Calculated properties

1. La4AsTe3 [Cmmm]: r²SCAN unit-cell volume (16 atoms) 530.8 Å³
2. CsCl-type YAg: r²SCAN volume of the unit cell (Z = 1) 47.66 Å³
3. Cs2Cu2TeSe [Pm]: HSE unit cell volume (6 atoms) 245.6 Å³
4. HfTiN2 [P4/mmm]: r²SCAN cell volume V 42.56 Å³, number of formula units Z 1